Computed values

wurtzite beryllium oxide (space group P6₃mc) by LAK => a 2.703 Å, c-axis length 4.390 Å [lab value: a = 2.698, c = 4.377 Å (bromellite (zincite type), 299 K, X-ray diffraction)]
Pd₅Pt₆Cu (space group Immm) by r²SCAN => absorptive part of the interband relative permittivity at 3 eV 11, absorptive part of the interband relative permittivity at 5 eV 4.3
C₁₆H₁₀F₂N₂ (space group P2₁/c) by r²SCAN+rVV10 => ⟨V_Bader⟩(C) 9.9 Å3, ⟨V_Bader⟩(H) 6.2 Å3, ⟨V_Bader⟩(N) 15.1 Å3, ⟨V_Bader⟩(F) 15.1 Å3
La₂SeS₂ (space group P3̄m1) by r²SCAN+rVV10 => La 5d orbital occupancy per atom 1.7, La 4f orbital occupancy per atom 0.2, band center ε_4f − E_VBM of occupied La states -1.27 eV, Se 4p orbital occupancy per atom 4.8, band center ε_4p − E_VBM of occupied Se states -1.53 eV, S 3p orbital occupancy per atom 4.7
Sc2TiTaN4 (space group P2/m) by r²SCAN => absorptive part of the interband relative permittivity at 0.5 eV 47, absorptive part of the interband relative permittivity at 0.75 eV 9.8, absorptive part of the interband relative permittivity at 1 eV 9.4, absorptive part of the interband relative permittivity at 1.25 eV 21, absorptive part of the interband relative permittivity at 1.5 eV 9.1, absorptive part of the interband relative permittivity at 2 eV 3.7
TlNb₆Se₈ (space group P3̄) by r²SCAN => ħω_p (r²SCAN) 2.22 eV, electrical resistivity of a square nanowire 8 nm wide at room temperature (r2SCAN) 95.2 μΩ cm, Ziman resistivity ρ_e-ph at T = 77 K (r²SCAN) 56.82 μΩ cm, τ_Drude (300 K, r2SCAN) 3.7 fs, phonon-limited temperature coefficient of resistivity α (r2SCAN, 300 K) 0.345 % per K, resistivity ratio of the least conductive to the most conductive direction at the r2SCAN level 63.97
KAg(SO4)2 (space group P-1) by r²SCAN => bandgap (r2SCAN, SOC not included) 1.15 eV
MgRhIr₂B (space group P4/mmm) by r²SCAN => plasma energy ħω_p 4.58 eV, v_F,rms 5.23 ×10⁵ m/s, ρ_0λ product 12.5 ×10⁻¹⁶ Ω m², min. plasma freq. 4.53 eV, largest principal plasma frequency 4.67 eV, ρλ product along the best axis 12.2 ×10⁻¹⁶ Ω m²
Na₄ThNp₃S₈ (space group R3̄m) by r²SCAN => plasma energy ħω_p 1.35 eV, v_F,rms 2.17 ×10⁵ m/s, ρ_0λ product 66.3 ×10⁻¹⁶ Ω m², min. plasma freq. 1.19 eV, largest principal plasma frequency 1.43 eV, ρλ product along the best axis 59.8 ×10⁻¹⁶ Ω m²
RbCuH₂ (space group Fddd) by r²SCAN => hull distance 0.0 meV per atom, E_coh 2.52 eV per atom, crystallographic density D_x 3.59 g/cm^3
t-lanthanum vanadate, point defect Oᵢ by r²SCAN with HSE06 band edges => zero-phonon line (ZPL) for hole capture at q = -2 3.32 eV, E_rel (h⁺ capture at q = -2) 1.55 eV, average phonon energy for hole capture in charge state -2 38 meV, lower-bound estimate of the Huang–Rhys parameter S for hole trapping in charge state -2 41.0, classical barrier height E_b for nonradiative h⁺ capture at q = -2 0.50 eV, emission peak energy for radiative hole capture in charge state -2 1.77 eV
Ca₃GaAlSi₂ (space group Imm2) by r²SCAN => L* 72, CIELAB a* (+ red, − green) -1, b* (CIELAB color) -1, C* 2